compound, symmetry, method, volume [Å³/atom]
Al5AuCo4, "P4/mmm, no. 123", r2SCAN, 12.3
Br6In2Np, "P21/c, no. 14", r2SCAN+rVV10, 34.0
AlCuNiTa, "F-43m, no. 216", EAM (force field), 14.0
Hg4Mg3Se2Te5, R3m, revPBE0, 33.3
BiCaO3, "C2/c, no. 15", r2SCAN, 14.6
SnMoO2, P2/c, r2SCAN+U, 15.2
S6TeZn5, "C2/c, no. 15", r2SCAN+rVV10, 20.6
Ag2AlZn, "P2/m, no. 10", r2SCAN, 16.0